Q: What does r2SCAN give for Nd2ThS5 (Pnma)?
A: The mean electron effective mass is 0.70 electron masses.

Task: estimate the r2SCAN result for Na₄CdTeO₆ (C2, monoclinic).
Answer: mean electron effective mass 0.39 electron masses

Q: What does r²SCAN+rVV10 give for CsPbYCl₆ (P312, trigonal)?
A: The mean electron effective mass is 3.30 electron masses.

Task: estimate the r²SCAN+U+rVV10 result for RbLiFe₂Cl₈ (C2/m, monoclinic).
Answer: mean electron effective mass 33.00 electron masses